Crystal; Symmetry; Theory; Result
Al2Ir3Ti; No. 164; r2SCAN; "volume of the unit cell 84.12 Å³; number of formula units Z 1; volume per atom 14.02 Å³"
2H delafossite silver aluminate; -; PBEsol+D3; "unit cell volume 87.03 Å³; number of formula units Z 2; volume per atom 10.88 Å³"
HfCu4Te4; No. 160; r²SCAN+rVV10; "cell volume V (hexagonal axes) 638.5 Å³; number of atoms in the cell 27"
Gd2MoO5; C2/m; r2SCAN; "unit cell volume 438.1 Å³; number of formula units Z 4; volume per atom 13.69 Å³"